Calculated properties

We ran DFT (r2SCAN) on MgPd₆Sb₂ [C2/m] and found that its energy above hull is 46 meV/atom, its cohesive energy is 3.98 eV/atom, its states at Fermi level is 0.39 per eV per atom, its unenhanced Sommerfeld coefficient is 8.28 mJ/(mol K²), its density is 10.17 g/cm³ and its formation energy with spin-orbit coupling is -0.479 eV/atom. When La₂Cu₆P₅ [I4/mmm] is calculated with DFT (r2SCAN), the energy above hull is 10 meV/atom, the cohesive energy is 4.37 eV/atom, the states at Fermi level is 0.36 per eV per atom, the unenhanced Sommerfeld coefficient is 10.9 mJ/(mol K²) and the density is 6.39 g/cm³. We ran DFT (r2SCAN) on Ca2Ag12Al5 [R-3m] and found that its energy above hull is 25 meV/atom, its cohesive energy is 3.15 eV/atom, its states at Fermi level is 0.26 per eV per atom, its unenhanced Sommerfeld coefficient is 11.4 mJ/(mol K²) and its density is 7.06 g/cm³. When Cs₃Sr₄F₁₂ [Im3̄] is calculated with DFT (r2SCAN), the energy above hull is 104 meV/atom, the cohesive energy is 4.54 eV/atom, the states at Fermi level is 1.04 per eV per atom, the unenhanced Sommerfeld coefficient is 46.6 mJ/(mol K²) and the density is 3.74 g/cm³. We ran r2SCAN+rVV10 on AgAuSbTe₃ [P2₁/m] and found that its energy above hull is 45 meV/atom, its cohesive energy is 2.94 eV/atom, its states at Fermi level is 0.38 per eV per atom, its unenhanced Sommerfeld coefficient is 5.46 mJ/(mol K²), its density is 8.15 g/cm³ and its formation energy with spin-orbit coupling is -0.053 eV/atom. We ran DFT (r2SCAN) on CoPt₂Sn₄ [R3̄m] and found that its energy above hull is 57 meV/atom, its cohesive energy is 4.48 eV/atom, its states at Fermi level is 0.33 per eV per atom, its unenhanced Sommerfeld coefficient is 5.46 mJ/(mol K²), its density is 10.68 g/cm³ and its formation energy with spin-orbit coupling is -0.303 eV/atom. We ran DFT (r2SCAN) on Ta₂MnFe₅B₂ [P4/mbm] and found that its energy above hull is 149 meV/atom, its cohesive energy is 5.69 eV/atom, its states at Fermi level is 0.60 per eV per atom, its unenhanced Sommerfeld coefficient is 14.2 mJ/(mol K²), its density is 10.91 g/cm³ and its formation energy with spin-orbit coupling is -0.212 eV/atom. When Y₆Au₂Se₃S [C2/m] is calculated with DFT (r2SCAN), the energy above hull is 32 meV/atom, the cohesive energy is 5.20 eV/atom, the states at Fermi level is 0.46 per eV per atom, the unenhanced Sommerfeld coefficient is 12.8 mJ/(mol K²), the density is 6.82 g/cm³ and the formation energy with spin-orbit coupling is -1.708 eV/atom. We ran DFT (r2SCAN) on Hf₅Sn₂ [Cmcm] and found that its energy above hull is 39 meV/atom, its cohesive energy is 5.77 eV/atom, its states at Fermi level is 0.55 per eV per atom, its unenhanced Sommerfeld coefficient is 9.10 mJ/(mol K²), its density is 11.96 g/cm³ and its formation energy with spin-orbit coupling is -0.293 eV/atom. When EuV(PO₄)₂ [C2/m] is calculated with r2SCAN+U, the energy above hull is 9 meV/atom, the states at Fermi level is 0.70 per eV per atom, the unenhanced Sommerfeld coefficient is 19.7 mJ/(mol K²) and the density is 4.43 g/cm³. When HfZrPt₂ [Amm2] is calculated with DFT (r2SCAN), the energy above hull is 1 meV/atom, the cohesive energy is 7.07 eV/atom, the states at Fermi level is 0.38 per eV per atom, the unenhanced Sommerfeld coefficient is 3.56 mJ/(mol K²), the density is 14.5 g/cm³ and the formation energy with spin-orbit coupling is -1.207 eV/atom. We ran DFT (r2SCAN) on Sr₆Al₂Bi [Immm] and found that its energy above hull is 90 meV/atom, its cohesive energy is 2.60 eV/atom, its states at Fermi level is 0.48 per eV per atom, its unenhanced Sommerfeld coefficient is 10.17 mJ/(mol K²), its density is 3.66 g/cm³ and its formation energy with spin-orbit coupling is -0.347 eV/atom. We ran DFT (r2SCAN) on ZrTiCu₂Sn₄ [P4mm] and found that its energy above hull is 38 meV/atom, its cohesive energy is 4.12 eV/atom, its states at Fermi level is 0.57 per eV per atom, its unenhanced Sommerfeld coefficient is 10.72 mJ/(mol K²), its density is 7.95 g/cm³ and its formation energy with spin-orbit coupling is -0.221 eV/atom. We ran DFT (r2SCAN) on VMn₆Al₅ [Immm] and found that its energy above hull is 42 meV/atom, its cohesive energy is 3.79 eV/atom, its states at Fermi level is 0.55 per eV per atom, its unenhanced Sommerfeld coefficient is 15.6 mJ/(mol K²) and its density is 5.11 g/cm³. When Ta5Ru3 [Cmmm] is calculated with DFT (r2SCAN), the energy above hull is 14 meV/atom, the cohesive energy is 7.69 eV/atom, the states at Fermi level is 0.50 per eV per atom, the unenhanced Sommerfeld coefficient is 9.44 mJ/(mol K²), the density is 15.53 g/cm³ and the formation energy with spin-orbit coupling is -0.365 eV/atom. When LaHfCu₁₀ [Pmmm] is calculated with DFT (r2SCAN), the energy above hull is 54 meV/atom, the cohesive energy is 4.19 eV/atom, the states at Fermi level is 0.60 per eV per atom, the unenhanced Sommerfeld coefficient is 17.0 mJ/(mol K²), the density is 9.11 g/cm³ and the formation energy with spin-orbit coupling is -0.083 eV/atom. We ran DFT (r2SCAN) on La2AuO2 [I4/mmm] and found that its energy above hull is 0.0 meV/atom, its cohesive energy is 6.15 eV/atom, its states at Fermi level is 0.28 per eV per atom, its unenhanced Sommerfeld coefficient is 3.35 mJ/(mol K²), its density is 7.93 g/cm³ and its formation energy with spin-orbit coupling is -2.755 eV/atom. We ran DFT (r2SCAN) on Hf4ZrN6 [Cmcm] and found that its energy above hull is 24 meV/atom, its cohesive energy is 7.33 eV/atom, its states at Fermi level is 0.23 per eV per atom, its unenhanced Sommerfeld coefficient is 5.9 mJ/(mol K²), its density is 11.26 g/cm³ and its formation energy with spin-orbit coupling is -1.881 eV/atom. When Ba₂Sn₂Bi₂As [C2/m] is calculated with r2SCAN+rVV10, the energy above hull is 93 meV/atom, the cohesive energy is 3.45 eV/atom, the states at Fermi level is 0.46 per eV per atom, the unenhanced Sommerfeld coefficient is 7.63 mJ/(mol K²), the density is 6.94 g/cm³ and the formation energy with spin-orbit coupling is -0.672 eV/atom. When Ba2Au3Ga4Bi [P-4m2] is calculated with DFT (r2SCAN), the energy above hull is 51 meV/atom, the cohesive energy is 3.38 eV/atom, the states at Fermi level is 0.33 per eV per atom, the unenhanced Sommerfeld coefficient is 7.9 mJ/(mol K²), the density is 9.30 g/cm³ and the formation energy with spin-orbit coupling is -0.582 eV/atom. We ran DFT (r2SCAN) on ZrW₆Mo₅ [Immm] and found that its energy above hull is 66 meV/atom, its cohesive energy is 6.78 eV/atom, its states at Fermi level is 0.43 per eV per atom, its unenhanced Sommerfeld coefficient is 12.1 mJ/(mol K²), its density is 14.34 g/cm³ and its formation energy with spin-orbit coupling is 0.034 eV/atom. We ran DFT (r2SCAN) on MgHfZnIn [Pmmm] and found that its energy above hull is 30 meV/atom, its cohesive energy is 3.19 eV/atom, its states at Fermi level is 0.32 per eV per atom, its unenhanced Sommerfeld coefficient is 2.96 mJ/(mol K²), its density is 8.29 g/cm³ and its formation energy with spin-orbit coupling is -0.202 eV/atom. We ran DFT (r2SCAN) on YZrP₂ [P4/mmm] and found that its energy above hull is 67 meV/atom, its cohesive energy is 5.79 eV/atom, its states at Fermi level is 0.32 per eV per atom, its unenhanced Sommerfeld coefficient is 3.04 mJ/(mol K²) and its density is 4.92 g/cm³. We ran DFT (r2SCAN) on NiPd₁₄Pt [Amm2] and found that its energy above hull is 25 meV/atom, its cohesive energy is 4.23 eV/atom, its states at Fermi level is 1.16 per eV per atom, its unenhanced Sommerfeld coefficient is 43.8 mJ/(mol K²), its density is 12.21 g/cm³ and its formation energy with spin-orbit coupling is 0.007 eV/atom. When W2RuPt [P4/mmm] is calculated with DFT (r2SCAN), the energy above hull is 33 meV/atom, the cohesive energy is 7.13 eV/atom, the states at Fermi level is 0.49 per eV per atom, the unenhanced Sommerfeld coefficient is 4.64 mJ/(mol K²), the density is 18.45 g/cm³ and the formation energy with spin-orbit coupling is -0.144 eV/atom. When VS₄I [P1̄] is calculated with r2SCAN+rVV10, the energy above hull is 20 meV/atom, the cohesive energy is 3.65 eV/atom, the states at Fermi level is 0.31 per eV per atom, the unenhanced Sommerfeld coefficient is 4.44 mJ/(mol K²), the density is 3.39 g/cm³ and the formation energy with spin-orbit coupling is -0.531 eV/atom. When V₃Rh₃Ir₂ [Immm] is calculated with DFT (r2SCAN), the energy above hull is 87 meV/atom, the cohesive energy is 6.00 eV/atom, the states at Fermi level is 0.80 per eV per atom, the unenhanced Sommerfeld coefficient is 15.04 mJ/(mol K²), the density is 12.77 g/cm³ and the formation energy with spin-orbit coupling is -0.429 eV/atom. We ran r2SCAN+rVV10 on Bi [C2/m] and found that its energy above hull is 66 meV/atom, its cohesive energy is 2.48 eV/atom, its states at Fermi level is 0.51 per eV per atom, its unenhanced Sommerfeld coefficient is 1.20 mJ/(mol K²), its density is 10.47 g/cm³ and its formation energy with spin-orbit coupling is 0.068 eV/atom. Experimentally, Bi (R-3m) has a cohesive energy of 210 kJ/mol (atomization enthalpy at 0 K), a Sommerfeld coefficient of 0.008 mJ/(mol K²) and a density of 9.78 g/cm³ (printed as specific gravity). We ran r2SCAN+rVV10 on Sr₂GeTeSe₅ [Cmc2₁] and found that its energy above hull is 94 meV/atom, its cohesive energy is 3.76 eV/atom, its states at Fermi level is 0.11 per eV per atom, its unenhanced Sommerfeld coefficient is 2.25 mJ/(mol K²), its density is 5.12 g/cm³ and its formation energy with spin-orbit coupling is -1.094 eV/atom. We ran DFT (r2SCAN) on V₅CrGa₂ [P4̄m2] and found that its energy above hull is 33 meV/atom, its cohesive energy is 4.28 eV/atom, its states at Fermi level is 0.69 per eV per atom, its unenhanced Sommerfeld coefficient is 12.88 mJ/(mol K²) and its density is 6.67 g/cm³. When Nb₂V₃W [R3̄m] is calculated with DFT (r2SCAN), the energy above hull is 0.0 meV/atom, the cohesive energy is 5.90 eV/atom, the states at Fermi level is 0.44 per eV per atom, the unenhanced Sommerfeld coefficient is 6.18 mJ/(mol K²), the density is 9.23 g/cm³ and the formation energy with spin-orbit coupling is -0.087 eV/atom. When La₂Ni₈As [Amm2] is calculated with DFT (r2SCAN), the energy above hull is 83 meV/atom, the cohesive energy is 4.74 eV/atom, the states at Fermi level is 0.68 per eV per atom, the unenhanced Sommerfeld coefficient is 17.5 mJ/(mol K²) and the density is 8.33 g/cm³.